1. Bi$_{2}$SiO$_{5}$ (100)/MnTiO$_{3}$ (01-12) interface: r2SCAN+rVV10 shortest interatomic distance across the interface 1.92 Å
2. Na (100)/RbH (100) interface: r2SCAN+rVV10 shortest interatomic distance across the interface 2.49 Å, interface dipole barrier 1.45 eV
3. Mo$_{2}$GaC (0001)/Ge (111) interface: r2SCAN+rVV10 shortest interatomic distance across the interface 2.50 Å, interface dipole barrier -0.0525 eV
4. Pt$_{2}$B (10-10)/Sr$_{2}$Sn (001) interface: r2SCAN+rVV10 shortest interatomic distance across the interface 2.68 Å, interface dipole barrier 2.54 eV
5. PdGa (100)/LaNbO$_{4}$ (110) interface: r2SCAN+rVV10 shortest interatomic distance across the interface 1.95 Å, interface dipole barrier 1.73 eV
6. P6/mmm YB2(10-11) on Pnma LaYO3(100): r2SCAN+rVV10 shortest interatomic distance across the interface 1.46 Å, interface dipole barrier 1.38 eV
7. MnPt (001)/ZnGa$_{2}$Se$_{4}$ (100) interface: r2SCAN+rVV10 shortest interatomic distance across the interface 2.51 Å, interface dipole barrier -0.879 eV
8. LaMg (110)/CuBSe$_{2}$ (101) interface: r2SCAN+rVV10 shortest interatomic distance across the interface 2.55 Å, interface dipole barrier -0.752 eV
9. I4/mmm WSi2(110) on Pm-3m SrTiO3(110): r2SCAN+rVV10 shortest interatomic distance across the interface 1.75 Å, interface dipole barrier 0.29 eV
10. TiRu (110)/SrBiO$_{3}$ (10-1) interface: r2SCAN+rVV10 shortest interatomic distance across the interface 1.95 Å, interface dipole barrier 1.16 eV
11. ZrN (100)/BeSe (100) interface: r2SCAN+rVV10 shortest interatomic distance across the interface 1.64 Å, interface dipole barrier -1.89 eV
12. P21/c Pt5Se4(001) on I4/mmm Ca4As2O(001): r2SCAN+rVV10 shortest interatomic distance across the interface 2.63 Å, interface dipole barrier 2.04 eV
13. TiAl (101)/Ge$_{4}$As$_{2}$Te$_{7}$ (0001) interface: r2SCAN+rVV10 shortest interatomic distance across the interface 2.66 Å, interface dipole barrier 0.0645 eV
14. In$_{2}$O$_{3}$ (100)/BaNiF$_{6}$ (10-10) interface: r2SCAN+rVV10 shortest interatomic distance across the interface 2.13 Å
15. Au (111)/HfS$_{2}$ (0001) interface: r2SCAN+rVV10 shortest interatomic distance across the interface 2.90 Å, interface dipole barrier 0.22 eV
16. WO$_{3}$ (001)/AlP (100) interface: r2SCAN+rVV10 shortest interatomic distance across the interface 1.85 Å